DFT results

formula, space group, theory, longitudinal sound speed of a polycrystal [km/s], shear sound speed of a polycrystal [km/s], Debye temperature from the elastic constants [K]
TiVO3, R3c, "r²SCAN, from the elastic constants", 8.31, 4.28, 656